| compound | symmetry | system | theory | n-type PF_max (averaged over directions, model fitted to full electron-phonon matrix elements) [μW/(cm K²)] |
|---|---|---|---|---|
| ordered Mg0.75Zn0.25O | Pm-3m | carriers: electrons | a model fitted to full electron-phonon transport (PBEsol, on bands fitted to HSE06's) | 5.4 |